Calculated properties

Crystal & Space group & Case & Method & Remark & Result \\
\hline
HfZrGe$_{2}$O$_{8}$ & Pm, #6 & - & SevenNet-l3i5 (machine-learned potential) & - & volume 11.8 Å³ per atom \\
Li$_{4}$Br$_{2}$IClF$_{4}$ & Amm2, #38 & - & PBEsol & - & lowest optical phonon at the zone centre (negative if imaginary) -209.6 cm⁻¹ \\
orthorhombic NH4RbSO4 & Pnma & - & r2SCAN & - & volume 11.2 Å³ per atom \\
Rh6Ga5Al & Immm & - & r2SCAN & - & electrons per atom (filled shells, Al 3p) 2.0; band centre from the Fermi level (filled shells, Al 3p) -5.05 eV \\
YC & C2/m & - & r2SCAN+rVV10 & - & volume 16.7 Å³ per atom \\
TaCu3Po4 & P-43m & - & r2SCANh & - & calculated least direct gap 2.09 eV; calculated band gap with spin-orbit coupling 1.24 eV; density 8.81 g/cm³; energy above competing phases -67 meV/atom \\
YSe$_{2}$ & P2$_{1}$/c, #14 & conduction-band electrons & r2SCAN with spin–orbit coupling & The undoped crystal's own electrons and holes change the coefficient by 10 μV/K or more up to 10¹⁸ per cm³ at 300 K, up to 10¹⁹ at 600 K and up to 10²⁰ at 900 K, and the second set's often at heavier doping and lower temperature too. Those values, of which some even have their sign reversed, hang on the gap, and on giving electrons and holes the same relaxation time. r2SCAN usually makes a gap too narrow. HSE06 gives these bands a gap of 0.54 eV & Seebeck coefficient at 300 K (doping 1e+18 per cm³) -353 μV/K; Seebeck coefficient at 300 K (doping 1e+19 per cm³) -192 μV/K; Seebeck coefficient at 300 K (doping 1e+20 per cm³) -50 μV/K \\
TlBF$_{4}$ & Pnma, #62 & - & r2SCAN & - & vibrational free energy (50 K) 68 meV/atom; vibrational free energy (100 K) 62 meV/atom; vibrational free energy (200 K) 41 meV/atom; vibrational free energy (298 K) 12 meV/atom; vibrational free energy (600 K) -110 meV/atom; vibrational free energy (1000 K) -326 meV/atom \\